| Formula | Symmetry | System | Method | Remark | Result |
|---|---|---|---|---|---|
| RbAu3Si | R3m | - | optB88-vdW | - | heat of formation -0.25 eV atom⁻¹ |
| polar orthorhombic hafnium oxide | #29 | hafnium interstitial (Hf_i) | r2SCAN with HSE06 band edges | further charges may be stable | transition level ε(4+/3+) measured from the VBM 3.58 eV; transition level ε(4+/3+) measured down from the CBM 2.50 eV; transition level ε(3+/+) measured from the VBM 4.03 eV; transition level ε(3+/+) measured down from the CBM 2.06 eV; transition level ε(+/0) measured from the VBM 4.33 eV; transition level ε(+/0) measured down from the CBM 1.75 eV |